Calculated properties

Compound & Space group & Method & Remark & Result \\
\hline
Ta–Zr–N glass (61 at.% Ta, 26 at.% Zr and 13 at.% N) & - & r2SCAN meta-GGA & a learned potential made the glass; some cells are partly ordered & mass density 12.5 g/cm^3 \\
BiNbTiOx glass (Bi:Nb:Ti = 68:20:12) & - & r2SCAN+rVV10 & a learned potential made the glass & mass density 7.34 g/cm^3 \\
YRhS3 & Pnma & r2SCAN+rVV10 & - & ρ 5.33 g/cm^3; cohesive energy 5.38 eV per atom \\
Ba1 Cu3 O5 Sb1 & C2/c & r2SCAN meta-GGA & - & ρ 5.55 g/cm^3; signed distance to the hull of all other phases (positive above) 36 meV per atom; cohesive energy 4.49 eV per atom \\